Simulation summary

Compound & Symmetry & System & Method & Remark & Result \\
\hline
AlMnRh$_{2}$ & P4/mmm & - & r2SCAN meta-GGA & - & ε$_{1}$ at 633 nm 0.60; dielectric loss factor ε″ at 633 nm wavelength 18 \\
BaGePd$_{2}$ & Cmcm & - & r2SCAN meta-GGA & - & 4p orbital population per Ge atom (occupied states) 3.2; occupied Ge 4p band center relative to the Fermi level -3.22 eV \\
Cs$_{5}$F$_{2}$O$_{4}$Tc & Amm2 & - & r2SCAN+rVV10 & - & splitting between the top valence band and the next same-spin band 0.05 eV \\
Ba$_{2}$InLaS$_{5}$ & Cmc2$_{1}$ & temperature: 300 K & r2SCAN+rVV10 & - & median free path ℓ of the phonons that carry heat 8.9 nm; median group velocity v$_{g}$ of the heat carriers 1.7 km/s; median lifetime of heat-carrying phonons 5.9 ps \\
niobium diphosphide & C2/m & - & r2SCAN meta-GGA & without LO-TO splitting & ω$_{max}$(Γ) 439 cm-1 \\
elemental silicon & - & Zn$_\text{Si}$–Te$_\text{Si}$ complex & HSE06 hybrid DFT & - & total magnetic moment in charge state +1 1 μB; total magnetic moment in charge state 0 0 μB \\
AgLaOTe & P4/nmm & - & r2SCAN+rVV10 & - & shear modulus of elasticity 35 GPa; Young modulus 90 GPa \\
Ag$_{2}$AsS$_{2}$ & C2/m & - & r2SCAN meta-GGA & metallic, and in good metals electrons carry most of the heat & Pugh's ductility index (B/G) 4.90; longitudinal sound velocity 3.42 km/s; transverse sound velocity 1.37 km/s; mean sound velocity v$_{m}$ 1.55 km/s; Debye temperature 163 K; minimum lattice thermal conductivity 0.43 W/m·K \\
FeMgP$_{2}$Ru & I$\bar{4}$m2 & - & r2SCAN meta-GGA & - & average QTAIM charge of Mg 1.65 e; average QTAIM charge of Fe 0.15 e; average QTAIM charge of Ru -0.50 e; average QTAIM charge of P -0.65 e \\
disilver dichromate & P$\bar{1}$ & - & r2SCAN+rVV10 & - & r2SCAN+rVV10 work of adhesion W$_{ad}$ with Au(111) 0.73 J/m²; interfacial energy γ with the gold (111) surface calculated using r2SCAN+rVV10 0.84 J/m²; ratio of work of adhesion to work of cohesion for the interface with Au(111) (DFT, r2SCAN+rVV10) 0.30 \\
CeS$_{3}$Sr & Pnma & - & r2SCAN meta-GGA & - & electron effective mass along b 17 m_e; m$_{e}$* along a 46 m_e \\
amorphous Si46Sn15Te39 & - & - & r2SCAN+rVV10 & a learned potential made the glass; its conductivities tend to be high & Cahill–Pohl κ$_{min}$ at 300 K 0.38 W/m·K; high-temperature minimum thermal conductivity (Cahill model) 0.39 W/m·K; v$_{L}$ 3.16 km/s; transverse sound velocity v$_{t}$ 1.77 km/s \\
Bi$_{4}$PtRh$_{3}$Sr$_{2}$ & P$\bar{4}$m2 & - & r2SCAN+rVV10 & - & density of states at the Fermi energy 0.57 per eV per atom \\
BaGaPtSn$_{2}$ & I4mm & Sb$_\text{Sn}$, 10% Sb doping & DFT (PBEsol) & - & N(E) within ~0.4 eV of E$_{F}$ 0.328 states/eV per atom \\
PbCdBr2I2 & C2/m & - & HSE06+D3(BJ) & - & wavenumber of the lowest-lying optical phonon at the Brillouin zone centre (negative if imaginary) 31.69 cm-1 \\
SrCuNpSe4 & P21/m & - & r2SCAN meta-GGA & - & E$_{form}$ -1.44 eV per atom \\
CoHf$_{2}$V$_{3}$ & R$\bar{3}$m & - & MACE-MPA-0 (machine-learned potential) & - & wavenumber of the lowest-lying optical phonon at the Brillouin zone centre (negative if imaginary) 60.95 cm-1 \\
C$_{4}$Mo$_{2}$SiZr & P3m1 & biaxial ε$_{∥}$ = -1%, (10$\bar{1}$0) plane & r2SCAN meta-GGA & without LO-TO splitting & ω$_{max}$(Γ) 781 cm-1 \\
GeHf$_{4}$Sn & P4/mcc & - & r2SCAN meta-GGA & - & C$_{abs}$/V of a small sphere in water (400–700 nm) 14 μm²/μm³; C$_{abs}$/V of a small sphere in water (700–1350 nm) 5.8 μm²/μm³ \\
Ag$_{2}$AlF$_{7}$Zn & Imma & Hg$_\text{Ag}$ (8-fold site), 1/8 substitution & B3PW91 & doubtful & calculated largest spacing between adjacent energy levels near the Fermi level 1.410 eV \\
MgRhSn & F$\bar{4}$3m & - & r2SCAN meta-GGA & - & 4d-projected local density of states at the Fermi level per eV per rhodium atom 0.61; 5s-projected local density of states at the Fermi level per eV per tin atom 0.068; 5p-projected local density of states at the Fermi level per eV per tin atom 0.71 \\
A-site-ordered spinel Cr$_{4}$InLiS$_{8}$ & - & - & r2SCAN meta-GGA & - & average QTAIM charge of Li 0.88 e; average QTAIM charge of In 1.37 e; average QTAIM charge of Cr 1.42 e; average QTAIM charge of S -0.99 e \\
Mg$_{0.25}$Mn$_{0.75}$V$_{2}$O$_{4}$ & I4$_{1}$/a & disordered solid solution & r2SCAN+U & - & E$_{form}$ -2.49 eV per atom \\
SrCuMgF6 & P-31c & - & r2SCAN meta-GGA & - & in-plane (ab) hole effective mass 36 m_e \\
strontium gallate & P2$_{1}$/c & hole transport & r2SCAN+SOC & The holes are so heavy that they may hop rather than move in bands, which the calculation assumes & absolute Seebeck coefficient S(T = 900 K) at doping level N = 1e+18 cm⁻³ 869 μV K⁻¹; absolute Seebeck coefficient S(T = 900 K) at doping level N = 1e+19 cm⁻³ 671 μV K⁻¹; absolute Seebeck coefficient S(T = 900 K) at doping level N = 1e+20 cm⁻³ 472 μV K⁻¹; absolute Seebeck coefficient S(T = 900 K) at doping level N = 1e+21 cm⁻³ 275 μV K⁻¹ \\
Sn$_{2}$Te$_{5}$ & C2/m & - & r2SCAN+SOC & The undoped crystal's own electrons and holes change the coefficient by 10 μV/K or more up to 10¹⁸ per cm³ at 300 K, up to 10¹⁹ at 600 K and up to 10¹⁹ at 900 K, and the second set's often at heavier doping and lower temperature too. Those values hang on the gap, and on giving electrons and holes the same relaxation time. r2SCAN usually makes a gap too narrow. HSE06 gives these bands a gap of 0.32 eV & intrinsic conductivity per unit relaxation time (σ/τ) along the best-conducting principal axis at T = 300 K 0.19 ×10¹⁸ per Ω m s; intrinsic conductivity per unit relaxation time (σ/τ) along the best-conducting principal axis at T = 600 K 1.6 ×10¹⁸ per Ω m s; intrinsic conductivity per unit relaxation time (σ/τ) along the best-conducting principal axis at T = 900 K 4.7 ×10¹⁸ per Ω m s; σ$_{2}$/τ (undoped, 300 K) 0.035 ×10¹⁸ per Ω m s; σ$_{2}$/τ (undoped, 600 K) 0.31 ×10¹⁸ per Ω m s; σ$_{2}$/τ (undoped, 900 K) 0.90 ×10¹⁸ per Ω m s \\
C$_{10}$H$_{10}$N$_{2}$O$_{7}$S$_{2}$Zn$_{2}$ & C2/c & - & r2SCAN+rVV10 & - & conduction-band mass along the layers 5.7 m_e; electron density-of-states effective mass 7.2 m_e; 300 K effective density of conduction-band states N$_{C}$ 4.8e+20 per cm³; energy separation to the next conduction band 0.00 eV; effective hole mass 7.2 m_e; in-plane hole effective mass 6.9 m_e \\
O$_{4}$PbTl$_{2}$V & P2$_{1}$/m & temperature: 300 & Boltzmann equation in the hybrid HSE06 & - & average fractional linewidth Γ/ω at T = 300 K from the HSE06 phonon BTE 7.67 %; relative coherence contribution to the lattice thermal conductivity at 300 K (BTE, HSE06) 31.08 % \\
GaO$_{4}$Rh & P2$_{1}$/c & - & r2SCAN meta-GGA & - & largest sphere-integrated spin magnetic moment 0.58 μB; E(best non-AM order) − E(best AM order) -12 meV per magnetic atom \\
BiP$_{2}$Sn & R$\bar{3}$m & - & r2SCAN meta-GGA & - & imaginary part of the interband dielectric function at 0.5 eV 1.2; imaginary part of the interband dielectric function at 0.75 eV 35; imaginary part of the interband dielectric function at 1 eV 84; imaginary part of the interband dielectric function at 1.25 eV 44; imaginary part of the interband dielectric function at 1.5 eV 68; imaginary part of the interband dielectric function at 2 eV 48 \\
orthorhombic BaZnOS(010) covered by cubic Au(100) & - & - & r2SCAN+rVV10 & - & shortest interatomic distance across the interface 2.53 Å; dipole potential step across the interface 0.967 eV \\
Hg$_{0.0625}$Zn$_{0.9375}$Te–MgSe heterointerface on a (001) Zn$_{0.875}$Cd$_{0.125}$Te substrate & - & - & HSE06+SOC & - & ΔE$_{c}$ (second layer relative to the first layer) -0.0387 eV; ΔE$_{v}$ (first layer relative to the second layer) 1.63 eV; calculated band gap E$_{g}$ of the first layer 1.74 eV; calculated band gap E$_{g}$ of the second layer 3.33 eV \\